Computed values

Q: What does r²SCAN+rVV10 give for dipotassium pentaselenide (K2Se5) (#19)?
A: The maximum M2 (longitudinal acoustic mode) is 969.60 10⁻¹⁵ s³/kg, the highest value of the Brillouin figure n⁷p²/(ρv) is 8598.7 10⁻⁹ m² s/kg, the pressure coefficient of the mean refractive index is 152.10 10⁻³ per GPa and the maximum stress-optic constant C is 170.4 per TPa.

Q: What does r²SCAN give for Ga2Ti5N3 (#166)?
A: The ΔEf is -1.44 eV per atom.

Q: What does r²SCAN give for lutetium(III) fluoride (LuF3) (#221)?
A: The 5d-projected electron count per Lu site in the occupied bands is 0.9, the occupied Lu 5d band centre relative to the VBM is -2.84 eV, the 4f-projected electron count per Lu site in the occupied bands is 14, the occupied Lu 4f band centre relative to the VBM is -0.48 eV, the 2p-projected electron count per F site in the occupied bands is 5.6 and the occupied F 2p band centre relative to the VBM is -2.32 eV.

Q: What does r²SCAN+rVV10 give for Fr2Ag2ZrSe4 (#21)?
A: The Fr-site Vzz is -9.19 ×10²¹ V/m², the EFG asymmetry parameter η at the Fr site is 0.40, the Zr-site Vzz is -0.184 ×10²¹ V/m², the EFG asymmetry parameter η at the Zr site is 0.10, the absolute value of the nuclear quadrupole coupling constant of zirconium is 0.783 MHz and the Zr NQR frequency ν_NQR (highest line) is 0.234 MHz.